Simulation summary

1. CuFeBr3Cl (space group P1): r2SCAN+U+rVV10 average spin moment per Fe atom including induced moments 5 Bohr magnetons
2. CsTi2Cl7 (space group P2/c): r2SCAN+U+rVV10 average spin moment per Ti atom including induced moments 1 Bohr magnetons
3. Na2Ni2RuO6 (space group C2/m): r²SCAN average spin moment per Ni atom including induced moments 1.34 Bohr magnetons, average spin moment per Ru atom including induced moments 2.68 Bohr magnetons
4. K3Co2Cl2F5 (space group Imm2): r2SCAN+U average spin moment per Co atom including induced moments 3 Bohr magnetons
5. FePtSbO6 (space group P-31c): r2SCAN+U average spin moment per Fe atom including induced moments 5 Bohr magnetons
6. La3NiAlS7 (space group P63): r²SCAN average spin moment per Ni atom including induced moments 1.91 Bohr magnetons
7. VP4O12 (space group C2/m): r2SCAN+U average spin moment per V atom including induced moments 1 Bohr magnetons
8. Hf6MnSe2 (space group P-62m): r²SCAN average spin moment per Mn atom including induced moments 2.03 Bohr magnetons
9. ZnAlCrS4 (space group Imma): r²SCAN average spin moment per Cr atom including induced moments 3 Bohr magnetons
10. LiCrGeO4 (space group Imma): r2SCAN+U average spin moment per Cr atom including induced moments 3 Bohr magnetons
11. CaAc2CoO6 (space group P21/c): r2SCAN+U average spin moment per Co atom including induced moments 1 Bohr magnetons
12. C14H14CuN8O12 (space group P-1): r2SCAN+rVV10 average spin moment per Cu atom including induced moments 1 Bohr magnetons
13. BaCrP2O7 (space group P-1): r2SCAN+U average spin moment per Cr atom including induced moments 4 Bohr magnetons
14. TmFeO3 (space group P63cm): r²SCAN average spin moment per Fe atom including induced moments 4.74 Bohr magnetons
15. Na3ReF8 (space group I4/mmm): r²SCAN average spin moment per Re atom including induced moments 2 Bohr magnetons
16. BaCu3Ti4O12 (space group Im-3): r2SCAN+U average spin moment per Cu atom including induced moments 1 Bohr magnetons
17. MnHfSe3 (space group Ama2): r²SCAN average spin moment per Mn atom including induced moments 4.89 Bohr magnetons
18. Ba2Mn(OH)6 (space group P21/c): r2SCAN+U average spin moment per Mn atom including induced moments 5 Bohr magnetons
19. Cs2MnSiS4 (space group Fddd): r2SCAN+rVV10 average spin moment per Mn atom including induced moments 5 Bohr magnetons
20. CsGdCr2O8 (space group P-3m1): r²SCAN average spin moment per Gd atom including induced moments 7 Bohr magnetons
21. Mg5MnSb4 (space group P3m1): r²SCAN average spin moment per Mn atom including induced moments 4.82 Bohr magnetons
22. Li2MnSnS4 (space group Pc): r²SCAN average spin moment per Mn atom including induced moments 5 Bohr magnetons
23. EuY2F8 (space group Cm): r2SCAN+U average spin moment per Eu atom including induced moments 6.99 Bohr magnetons
24. layered double perovskite BaLaCo2O6: r²SCAN average spin moment per Co atom including induced moments 3.18 Bohr magnetons
25. Ca3Fe4P4 (space group I-43m): r²SCAN average spin moment per Fe atom including induced moments 2.29 Bohr magnetons
26. NaBaMoF6 (space group P312): r2SCAN+U average spin moment per Mo atom including induced moments 3 Bohr magnetons
27. SrMn2Sb2 (space group P-3m1): r²SCAN average spin moment per Mn atom including induced moments 4.73 Bohr magnetons